1. C12H8B2I2 (C2/m): DFT-r2SCAN band gap Eg neglecting spin-orbit coupling (r2SCAN) 1.80 eV
2. LiI·2H2O (P-1): DFT-r2SCAN band gap Eg neglecting spin-orbit coupling (r2SCAN) 4.46 eV
3. CaLa2TiO6 (P21/c): DFT-r2SCAN band gap Eg neglecting spin-orbit coupling (r2SCAN) 3.70 eV
4. Li3Y3HfSe8 (R-3m): DFT-r2SCAN band gap Eg neglecting spin-orbit coupling (r2SCAN) 1.69 eV
5. Mg(SH)I (P63mc): DFT-r2SCAN band gap Eg neglecting spin-orbit coupling (r2SCAN) 3.90 eV
6. YSI (Pmmn): DFT-r2SCAN band gap Eg neglecting spin-orbit coupling (r2SCAN) 2.98 eV
7. Cs2LiSrCl5 (Cmc21): DFT-r2SCAN band gap Eg neglecting spin-orbit coupling (r2SCAN) 5.68 eV
8. Pb(BF4)2 (C2/m): DFT-r2SCAN band gap Eg neglecting spin-orbit coupling (r2SCAN) 6.49 eV
9. La3NbO4Se2F2 (Pnma): DFT-r2SCAN band gap Eg neglecting spin-orbit coupling (r2SCAN) 2.00 eV
10. HgAs2O6 (P-31m): DFT-r2SCAN band gap Eg neglecting spin-orbit coupling (r2SCAN) 1.50 eV
11. Zn2Sn2AsP3 (C2): DFT-r2SCAN band gap Eg neglecting spin-orbit coupling (r2SCAN) 1.00 eV
12. fluorite-type strontium chloride (Fm-3m): DFT-r2SCAN band gap Eg neglecting spin-orbit coupling (r2SCAN) 5.98 eV; vs lab value: band gap 7.5 eV